formula  space group  functional  magnetic moment per formula unit [μB]
SrInRhO$_4$  P6$_3$mc, #186  DFT (r2SCAN)  0.00